Hf₄InS₇ [R3̄m] by r2SCAN+rVV10 -> density ρ 6.72 g/cm³, cohesive energy of the solid 5.82 eV/atom, Fermi-level density of states 0.309 per eV per atom
Al₀.₅₃Mg₀.₄₇O₀.₅₄₃N₀.₄₈₁ glass by r2SCAN+rVV10 (remark: a learned potential made the glass) -> density ρ 2.916 g/cm³, Young modulus 156.033 GPa, average coordination number of the cations 4.234, average distance between bonded atoms 1.953 Å, formation energy -2.114 eV/atom